{"formula": "LiH2PO4 (lithium dihydrogen phosphate)", "sg": "Cc", "xc": "r²SCAN", "unit cell volume [Å³]": 311.0, "number of formula units Z": 4, "volume per atom [Å³]": 9.720}
{"formula": "ordered Zr0.5Ti0.5C", "sg": "P-3m1", "xc": "vdW-DF-cx", "unit cell volume (12 atoms) [Å³]": 137.5}
{"formula": "NeAs2", "sg": "P63/mmc", "xc": "r²SCAN+D4", "unit cell volume [Å³]": 161.3, "number of atoms in the cell": 6}
{"formula": "CBr3F3Si", "sg": "C2/m", "xc": "HSE06+D3", "unit cell volume (32 atoms) [Å³]": 807.7, "volume per atom [Å³]": 25.24}
{"formula": "SrCaAg", "sg": "C2/m", "xc": "r²SCAN", "unit cell volume (Z = 4) [Å³]": 425.9}
{"formula": "Ba2AgBSe4", "sg": "Fddd", "xc": "r²SCAN+rVV10", "unit cell volume [Å³]": 1728, "number of formula units Z": 8}
{"formula": "MgPd5Se", "sg": "P4/mmm", "xc": "optB86b-vdW", "unit cell volume [Å³]": 112.0, "number of atoms in the cell": 7}
{"formula": "ordered Ga0.6Al0.4P0.4Sb0.6", "sg": "R3m", "xc": "PET-MAD-S 1.6 (machine-learned potential)", "unit cell volume (hexagonal axes) [Å³]": 759.4, "number of atoms in the cell": 30}
{"formula": "La2ScNiPt2C4", "sg": "Pmm2", "xc": "r²SCAN", "unit cell volume [Å³]": 1282, "number of atoms in the cell": 80}
{"formula": "BAlNP", "sg": "Pmm2", "xc": "rSCAN", "unit cell volume [Å³]": 44.32, "number of formula units Z": 1}
{"formula": "TiMnPtAl", "sg": "F-43m", "xc": "r²SCAN", "unit cell volume (Z = 4) [Å³]": 217.6}
{"formula": "YFeF6", "sg": "C2/m", "xc": "r²SCAN+U+rVV10", "unit cell volume (16 atoms) [Å³]": 208.5, "volume per atom [Å³]": 13.03}
{"formula": "Mn9Al", "sg": "C2221", "xc": "r²SCAN", "unit cell volume [Å³]": 556.4, "number of formula units Z": 4, "volume per atom [Å³]": 13.91}
{"formula": "In5PAs4", "sg": "I-4m2", "xc": "optB86b-vdW", "unit cell volume [Å³]": 567.0, "number of formula units Z": 2}
{"formula": "Mn4As2P", "sg": "Cmcm", "xc": "PBE", "unit cell volume (Z = 8) [Å³]": 759.4, "volume per atom [Å³]": 13.56}
{"formula": "Co2NiIn3", "sg": "C2/m", "xc": "HISS+SOC", "unit cell volume [Å³]": 198.0, "number of atoms in the cell": 12}
{"formula": "MgVB4", "sg": "P6/mmm", "xc": "PBEsol", "unit cell volume [Å³]": 51.42, "number of formula units Z": 1}
{"formula": "TmAu3", "sg": "Pmmn", "xc": "r²SCAN+rVV10", "unit cell volume (8 atoms) [Å³]": 150.4}
{"formula": "W2GaC", "sg": "R-3m", "xc": "r²SCAN-L", "unit cell volume (hexagonal axes, 12 atoms) [Å³]": 158.7}
{"formula": "Eu3Fe5O12", "sg": "Ia-3d", "xc": "PBE+U", "unit cell volume [Å³]": 2016, "number of atoms in the cell": 160}
{"formula": "Ti4Ru3Cu", "sg": "Pmmm", "xc": "PBEsol", "unit cell volume (8 atoms) [Å³]": 112.7}
{"formula": "alpha-ThSi2-type lanthanum disilicide", "xc": "HSE06", "unit cell volume (12 atoms) [Å³]": 260.6}
{"formula": "Li2Mg2HfO5", "sg": "C2/m", "xc": "r²SCAN", "unit cell volume [Å³]": 194.6, "number of formula units Z": 2}
{"formula": "CaMoMnP2", "sg": "I-4m2", "xc": "r²SCAN", "remark": "doubtful: it relaxed to a cell whose proportions differ from the given one's by over 8%", "unit cell volume (10 atoms) [Å³]": 178.3}
{"formula": "Hf4NbN5", "sg": "P63/mmc", "xc": "r²SCAN", "unit cell volume [Å³]": 230.2, "number of atoms in the cell": 20, "volume per atom [Å³]": 11.51}
{"formula": "Cs2Na3InO4", "sg": "P21/c", "xc": "r²SCAN", "unit cell volume [Å³]": 749.6, "number of atoms in the cell": 40}
{"formula": "Ti3MoN4", "sg": "Pm-3m", "xc": "r²SCAN", "unit cell volume [Å³]": 77.04, "number of formula units Z": 1}
{"formula": "CdSiN2", "sg": "Cm", "xc": "PBEsol", "unit cell volume [Å³]": 96.63, "number of atoms in the cell": 8, "volume per atom [Å³]": 12.08}
{"formula": "Ti3Pt", "sg": "Pm-3n", "xc": "MACE-MPA-0 (machine-learned potential)", "unit cell volume (Z = 2) [Å³]": 127.2}
{"formula": "TlO4Br", "sg": "Pnma", "xc": "LDA", "unit cell volume (Z = 4) [Å³]": 380.1}
{"formula": "ZnV4(PO4)6", "sg": "P-1", "xc": "r²SCAN+U", "unit cell volume (35 atoms) [Å³]": 401.5}
{"formula": "Mg2ZnO3", "sg": "Ama2", "xc": "r²SCAN", "unit cell volume (24 atoms) [Å³]": 346.5}